W2CoB2 (space group No. 71) was studied in r²SCAN, where its cell volume V equals 101.6 Å³, its number of formula units Z equals 2 and its volume per atom equals 10.16 Å³. Within SG4, Sr4Ir2Pt2C3N (space group No. 69) is found to have a cell volume V (Z = 4) of 915.2 Å³ and a volume per atom of 19.07 Å³. CsPt2Cd (space group No. 194) was studied in GGA-PBE, where its cell volume V equals 250.2 Å³ and its number of atoms in the cell equals 8. lithium gallate (LiGaO2) (space group No. 141) was studied in r²SCAN, where its cell volume V equals 138.5 Å³ and its number of formula units Z equals 4. Within r²SCAN, Pd6Au5Ga (space group No. 71) is found to have a cell volume V (Z = 2) of 383.3 Å³. Within GFN1-xTB (tight binding), Ga5AlAs5P (space group P3m1) is found to have a cell volume V (Z = 1) of 280.7 Å³ and a volume per atom of 23.40 Å³. RbKMgSnTe4 (space group No. 23) was studied in SevenNet-l3i5 (machine-learned potential), where its cell volume V (Z = 2) equals 588.1 Å³. Within r²SCAN, InGa5N6 (space group No. 156) is found to have a cell volume V of 145.2 Å³ and a number of atoms in the cell of 12. Within GGA-PBEsol, triiron tetraselenide (Fe3Se4) (space group No. 12) is found to have a cell volume V of 212.8 Å³, a number of formula units Z of 2 and a volume per atom of 15.20 Å³. Cs2AuAlI6 (space group No. 123) was studied in GGA-PBE, where its cell volume V equals 409.3 Å³, its number of formula units Z equals 1 and its volume per atom equals 40.93 Å³. Within GGA-PBEsol, Zn2Al3 (space group Immm) is found to have a cell volume V of 155.4 Å³ and a number of atoms in the cell of 10. TaNbSb2 (space group Pc) was studied in SevenNet-0+D3(BJ) (machine-learned potential), where its cell volume V (8 atoms) equals 163.1 Å³. Ga4Al2As3P3 (space group No. 156) was studied in PET-OMAD-S (machine-learned potential), where its cell volume V equals 257.5 Å³ and its number of atoms in the cell equals 12. Ba2YAg5S6 (space group C2/m) was studied in PET-MAD-S 1.6 (machine-learned potential), where its cell volume V (Z = 2) equals 653.9 Å³ and its volume per atom equals 23.35 Å³. antifluorite lithium selenide was studied in PET-OMAD-S (machine-learned potential), where its cell volume V equals 210.4 Å³ and its number of formula units Z equals 4. Sc3Zr3TaN8 (space group No. 166) was studied in r²SCAN, where its cell volume V (hexagonal axes) equals 550.4 Å³, its number of formula units Z equals 3 and its volume per atom equals 12.23 Å³.